Computed values

Compound	Symmetry	Case	Functional	Result
triclinic S$_{3}$Sb$_{2}$	No. 2	holes in the valence band	r2SCAN with spin–orbit coupling	S (900 K, doping 1e+18 cm⁻³) 708 μV K⁻¹; S (900 K, doping 1e+19 cm⁻³) 510 μV K⁻¹; S (900 K, doping 1e+20 cm⁻³) 314 μV K⁻¹; S (900 K, doping 1e+21 cm⁻³) 132 μV K⁻¹
tetragonal Mn$_{2}$RuAg intermetallic	No. 123	(001) surface, slab: large	RPBE	ΔE$_{ads}$(OH) at the RPBE level -0.66 eV; ΔE$_{ads}$(N$_{2}$) at the RPBE level -0.03 eV; OH adsorption energy minus N$_{2}$ adsorption energy using the RPBE functional -0.62 eV
triclinic NaNbO$_{7}$ScV	No. 1	-	hybrid DFT (HSE06)	average bond length from Nb to its 4 closest atoms 1.860 Å
orthorhombic Sc$_{6}$FeRh$_{5}$ intermetallic	No. 71	-	DFT (r2SCAN)	partial DOS of Sc 3d states at E$_{F}$ per eV and Sc atom 0.19; partial DOS of Fe 3d states at E$_{F}$ per eV and Fe atom 0.32; partial DOS of Rh 4d states at E$_{F}$ per eV and Rh atom 0.13
Ca2NF	Fd-3m	Gd on Ca's site	r2SCAN with HSE06 band edges	zero-phonon line for hole capture in charge state 0 1.95 eV; d$_{FC}$ (hole capture, initial charge state 0) 1.34 eV
orthorhombic barium yttrium magnesium oxide BaY$_{2}$MgO$_{5}$	No. 71	holes in the valence band	r2SCAN with spin–orbit coupling	peak τ-scaled power factor σS²/τ at 300 K 30 ×10¹⁰ W/(m K² s); peak τ-scaled power factor σS²/τ at 600 K 48 ×10¹⁰ W/(m K² s); peak τ-scaled power factor σS²/τ at 900 K 56 ×10¹⁰ W/(m K² s)
langasite-type Ga$_{5}$La$_{3}$O$_{14}$Sn	-	(0001) plane strained biaxially by -1%	DFT (r2SCAN)	m$_{e}$* 0.41 m₀
Ba4MnP4	P42/nmc	-	hybrid DFT (HSE06)	calculated energy gap for one spin direction 1.49 eV
hexagonal RuIr intermetallic	No. 187	-	DFT (r2SCAN)	real part of the dielectric function at 633 nm 1.7; imaginary part of the dielectric constant at a wavelength of 633 nm 44
hexagonal strontium calcium iodide Sr$_{2}$CaI$_{6}$	No. 189	-	DFT-PBEsol	static dielectric constant κ 14.2
TaNbN2	P-3m1	-	DFT-PBEsol	average volume per atom 10.6 A^3/atom
tetragonal magnesium manganese germanide MgMnGe	No. 129	-	DFT (r2SCAN)	rms atomic displacement of magnesium per Cartesian direction at 298 K 0.104 Å; rms atomic displacement of manganese per Cartesian direction at 298 K 0.082 Å; rms atomic displacement of germanium per Cartesian direction at 298 K 0.083 Å